Simulation summary

## MgZnTeSe in R3m, Mg antisite on the Zn site, at the chemical potential limit most favorable to the defect
r2SCAN+rVV10 with HSE06 band edges results
E_f(q = 0, EF = E_VBM): 0.06 eV

## 4M-yttrium fluoroselenide, Zr-on-Y substitution, 2e site at (0.54, 0.25, 0.37), most favorable growth conditions for the defect
r2SCAN with HSE06 band edges results
E_f(q = +1, EF = E_VBM): -1.42 eV
E_f(q = 0, EF = E_VBM): 0.68 eV
E_f(q = -1, EF = E_VBM): 3.38 eV
E_f(q = -2, EF = E_VBM): 6.47 eV
E_f(q = -3, EF = E_VBM): 10.22 eV

## Ga7AlP8 in F-43m, P self-interstitial, at the chemical potential limit most favorable to the defect
r2SCAN with HSE06 band edges results
E_f(q = +1, EF = E_VBM): 2.61 eV
E_f(q = 0, EF = E_VBM): 3.56 eV
E_f(q = -1, EF = E_VBM): 4.85 eV

## La3AgSiSe7 in P63, Mn on La's site, in the growth that favours it most
r2SCAN with HSE06 band edges results
remark: further charges may be stable
E_f(q = +5, EF = E_VBM): 1.69 eV
E_f(q = +4, EF = E_VBM): 1.84 eV
E_f(q = +3, EF = E_VBM): 1.56 eV
E_f(q = +2, EF = E_VBM): 1.54 eV
E_f(q = +1, EF = E_VBM): 1.61 eV
E_f(q = 0, EF = E_VBM): 1.62 eV

## ScAlN2 in Pmc2_1, Nd-on-Sc substitution, at the chemical potential limit most favorable to the defect
r2SCAN with HSE06 band edges results
E_f(q = +1, EF = E_VBM): 0.40 eV
E_f(q = 0, EF = E_VBM): 0.74 eV

## Be2GeSiP4 in I-4, Sb-on-Ge substitution, at the chemical potential limit most favorable to the defect
r2SCAN with HSE06 band edges results
E_f(q = +1, EF = E_VBM): 0.35 eV
E_f(q = 0, EF = E_VBM): 1.86 eV

## Cd5OS4 in I-4m2, O self-interstitial, at the chemical potential limit most favorable to the defect
r2SCAN with HSE06 band edges results
E_f(q = -1, EF = E_VBM): 3.78 eV
E_f(q = -2, EF = E_VBM): 5.68 eV

## tantalum pentoxide (Ta2O5) in Cm, Sm-on-Ta substitution, Wyckoff position 2a at (0.48, 0, 0.45), chemical potentials most favourable to the defect
r2SCAN with HSE06 band edges results
E_f(q = +2, EF = E_VBM): 3.88 eV
E_f(q = +1, EF = E_VBM): 5.29 eV
E_f(q = 0, EF = E_VBM): 6.54 eV
E_f(q = -1, EF = E_VBM): 6.62 eV
E_f(q = -2, EF = E_VBM): 7.66 eV

## CsCuS4 in P212121, interstitial H, in the growth that favours it most
r2SCAN+rVV10 with HSE06 band edges results
E_f(q = +1, EF = E_VBM): 0.51 eV
E_f(q = 0, EF = E_VBM): 1.12 eV
E_f(q = -1, EF = E_VBM): 2.35 eV

## fibrous red phosphorus in P-1, interstitial Cu, at the chemical potential limit most favorable to the defect
r2SCAN+rVV10 with HSE06 band edges results
E_f(q = +1, EF = E_VBM): -0.28 eV
E_f(q = 0, EF = E_VBM): 1.88 eV
E_f(q = -1, EF = E_VBM): 3.89 eV

## Cs3Pr2PmS6 in C2/m, Cs antisite on the Pr site, at the chemical potential limit most favorable to the defect
r2SCAN+rVV10 with HSE06 band edges results
remark: further charges may be stable
E_f(q = -1, EF = E_VBM): 3.67 eV
E_f(q = -2, EF = E_VBM): 4.77 eV

## Zn4TeSe3 in P-43m, Tb-on-Zn substitution, at the chemical potential limit most favorable to the defect
r2SCAN+rVV10 with HSE06 band edges results
E_f(q = +1, EF = E_VBM): 0.28 eV
E_f(q = 0, EF = E_VBM): 2.38 eV
E_f(q = -1, EF = E_VBM): 4.63 eV